K2Zn2TeO6 (C2/m) / r²SCAN / EFG tensor eigenvalue Vzz for K: -5.11 ×10²¹ V/m² / electric field gradient asymmetry η at the potassium nucleus: 0.34 / K quadrupolar coupling magnitude: 7.45 MHz / highest pure quadrupole resonance frequency of potassium: 3.80 MHz / EFG tensor eigenvalue Vzz for Zn: 3.70 ×10²¹ V/m² / electric field gradient asymmetry η at the zinc nucleus: 0.37
TlSrPuCl6 (P-31c) / r²SCAN+U / EFG tensor eigenvalue Vzz for Tl: 1.51 ×10²¹ V/m² / electric field gradient asymmetry η at the thallium nucleus: 0.41 / EFG tensor eigenvalue Vzz for Sr: 2.43 ×10²¹ V/m² / electric field gradient asymmetry η at the strontium nucleus: 0.10 / Sr quadrupolar coupling magnitude: 17.9 MHz / highest pure quadrupole resonance frequency of strontium: 2.98 MHz
Cs3Tl3CaCl8 (R-3m) / r²SCAN+rVV10 / EFG tensor eigenvalue Vzz for Ca: 0.27 ×10²¹ V/m² / electric field gradient asymmetry η at the calcium nucleus: 0.00 / Ca quadrupolar coupling magnitude: 0.265 MHz / highest pure quadrupole resonance frequency of calcium: 0.057 MHz
Ti8CO4 (P-4m2) / r²SCAN / EFG tensor eigenvalue Vzz for C: -0.40 ×10²¹ V/m² / electric field gradient asymmetry η at the carbon nucleus: 0.00
Rb2K4AuO (P1) / r²SCAN / EFG tensor eigenvalue Vzz for O: 0.45 ×10²¹ V/m² / electric field gradient asymmetry η at the oxygen nucleus: 0.34 / O quadrupolar coupling magnitude: 0.281 MHz / highest pure quadrupole resonance frequency of oxygen: 0.083 MHz
BaMg5Sb4 (P-3m1) / r²SCAN+rVV10 / EFG tensor eigenvalue Vzz for Ba: -3.11 ×10²¹ V/m² / electric field gradient asymmetry η at the barium nucleus: 0.00 / Ba quadrupolar coupling magnitude: 17.8 MHz / highest pure quadrupole resonance frequency of barium: 8.88 MHz
Rb2TiSeS2 (Cmcm) / r²SCAN+rVV10 / EFG tensor eigenvalue Vzz for Rb: 3.58 ×10²¹ V/m² / electric field gradient asymmetry η at the rubidium nucleus: 0.88 / Rb quadrupolar coupling magnitude: 11.6 MHz / highest pure quadrupole resonance frequency of rubidium: 6.48 MHz / EFG tensor eigenvalue Vzz for Ti: 2.32 ×10²¹ V/m² / electric field gradient asymmetry η at the titanium nucleus: 0.63
Ag2HgSiSe4 (I-42m) / r²SCAN+rVV10 / EFG tensor eigenvalue Vzz for Ag: -4.21 ×10²¹ V/m² / electric field gradient asymmetry η at the silver nucleus: 0.00 / electric field gradient asymmetry η at the silicon nucleus: 0.00 / EFG tensor eigenvalue Vzz for Se: 22.8 ×10²¹ V/m² / electric field gradient asymmetry η at the selenium nucleus: 0.84
layered perovskite Sr2IrO4 / r²SCAN / EFG tensor eigenvalue Vzz for Sr: 6.51 ×10²¹ V/m² / electric field gradient asymmetry η at the strontium nucleus: 0.99 / Sr quadrupolar coupling magnitude: 48.0 MHz / highest pure quadrupole resonance frequency of strontium: 7.32 MHz
Gd4N2SeS2 (C2/m) / r²SCAN / EFG tensor eigenvalue Vzz for S: 0.71 ×10²¹ V/m² / electric field gradient asymmetry η at the sulfur nucleus: 0.26 / S quadrupolar coupling magnitude: 1.19 MHz / highest pure quadrupole resonance frequency of sulfur: 0.599 MHz
TcICl3 (Cc) / r²SCAN+rVV10 / EFG tensor eigenvalue Vzz for Tc: 2.13 ×10²¹ V/m² / electric field gradient asymmetry η at the technetium nucleus: 0.63 / Tc quadrupolar coupling magnitude: 6.63 MHz / highest pure quadrupole resonance frequency of technetium: 1.07 MHz / EFG tensor eigenvalue Vzz for I: 50.7 ×10²¹ V/m² / electric field gradient asymmetry η at the iodine nucleus: 0.33
PdPt5B3 (C2/m) / r²SCAN / EFG tensor eigenvalue Vzz for Pd: -3.50 ×10²¹ V/m² / Pd quadrupolar coupling magnitude: 55.9 MHz / highest pure quadrupole resonance frequency of palladium: 15.0 MHz
Ba2Sr3Ga4 (P21/c) / r²SCAN / EFG tensor eigenvalue Vzz for Ba: -9.22 ×10²¹ V/m² / electric field gradient asymmetry η at the barium nucleus: 0.80 / Ba quadrupolar coupling magnitude: 52.6 MHz / highest pure quadrupole resonance frequency of barium: 29.0 MHz
HgBHS (R3m) / r²SCAN+rVV10 / EFG tensor eigenvalue Vzz for B: -1.95 ×10²¹ V/m² / electric field gradient asymmetry η at the boron nucleus: 0.00 / B quadrupolar coupling magnitude: 1.91 MHz / highest pure quadrupole resonance frequency of boron: 0.955 MHz / EFG tensor eigenvalue Vzz for H: 1.85 ×10²¹ V/m² / electric field gradient asymmetry η at the hydrogen nucleus: 0.00
BaAg2Te2 (P-3m1) / r²SCAN+rVV10 / EFG tensor eigenvalue Vzz for Te: -4.61 ×10²¹ V/m² / electric field gradient asymmetry η at the tellurium nucleus: 0.00
KYCuSe3 (P21/m) / r²SCAN+rVV10 / EFG tensor eigenvalue Vzz for K: -0.82 ×10²¹ V/m² / electric field gradient asymmetry η at the potassium nucleus: 0.63 / K quadrupolar coupling magnitude: 1.19 MHz / highest pure quadrupole resonance frequency of potassium: 0.634 MHz / EFG tensor eigenvalue Vzz for Y: 2.64 ×10²¹ V/m² / electric field gradient asymmetry η at the yttrium nucleus: 0.02